First-principles data

| formula | space group | method | result |
|---|---|---|---|
| As4 Mo2 Ta1 W1 | #25 | SevenNet-l3i5 (machine-learned potential) | cell volume 134.1 Å³; number of formula units Z 1 |
| B4 N3 P1 | #215 | MACE-MPA-0 (machine-learned potential) | conventional cell volume 60.94 Å³; number of atoms in the cell 8; volume per atom 7.618 Å³ |